Calculated properties

| compound | symmetry | theory | result | observed |
|---|---|---|---|---|
| F$_{12}$Hg$_3$K$_2$Sn$_2$ | C2/m, No. 12 | DFT-HSE06 | calculated lowest direct bandgap 3.39 eV | - |
| molybdenum sulfide selenide | R3m, No. 160 | HSE06+D3 | calculated lowest direct bandgap 2.22 eV; crystallographic density D$_x$ 6.49 g/cm³; energy above the convex hull of competing phases 6 meV/atom | - |
| antimony(III) chloride | Pnma, No. 62 | r2SCAN+rVV10 | calculated lowest direct bandgap 3.95 eV | - |
| Ba$_3$O$_9$Si$_2$Sn | C2/c, No. 15 | DFT-HSE06 | calculated lowest direct bandgap 4.84 eV | - |
| HgTe$_2$Tl$_2$ | Ibam, No. 72 | DFT-HSE06 | calculated lowest direct bandgap 0.92 eV | - |
| scandium oxysulfide | P6$_3$/mmc, No. 194 | DFT-HSE06 | calculated lowest direct bandgap 3.79 eV | - |
| Bi$_2$Cs$_2$InLi | Ibam, No. 72 | r2SCAN+rVV10 | calculated lowest direct bandgap 0.67 eV | - |
| zinc selenite | P2$_1$/c, No. 14 | DFT-HSE06 | calculated lowest direct bandgap 5.75 eV | - |
| Zr2CoIrBi2 | P-4m2 | DFT-HSE06 | calculated lowest direct bandgap 1.35 eV | - |
| AgCs$_2$F | R$\bar{3}$m, No. 166 | DFT-HSE06 | calculated lowest direct bandgap 1.90 eV | - |
| Li$_2$O$_4$ScY | I$\bar{4}$m2, No. 119 | DFT-HSE06 | calculated lowest direct bandgap 6.06 eV | - |
| BiCl$_6$Lu | Amm2, No. 38 | DFT-HSE06 | calculated lowest direct bandgap 4.34 eV | - |
| Ar$_2$Hg | P$\bar{3}$m1, No. 164 | r2SCAN+rVV10 | calculated lowest direct bandgap 2.31 eV | - |
| thallium antimony sulfide | Pm, No. 6 | DFT-HSE06 | calculated lowest direct bandgap 1.08 eV | TlSbS2 (P-1): smallest direct gap = 1.69 eV (300 K, reflectivity) |
| rhombohedral AlBiO$_3$ | - | DFT-HSE06 | calculated lowest direct bandgap 4.14 eV | - |
| BePRb | P6$_3$/mmc, No. 194 | r2SCAN+rVV10 | calculated lowest direct bandgap 1.27 eV | - |